Calculated properties

## V3MoSe2Te6 (P3m1)
PBEsol+DMFT results
Sommerfeld coefficient γ: 59.20 mJ/(mol K²)

## Ca2SbSe (C2/m)
r2SCAN+rVV10 results
energy above the hull (EAH): 109 meV/atom
cohesive energy of the solid: 4.09 eV atom⁻¹
DOS(E_F): 0.29 per eV per atom
Sommerfeld constant without mass enhancement: 2.72 mJ/(mol K²)
ρ: 4.10 g/cm3
E_form (SOC): -1.606 eV atom⁻¹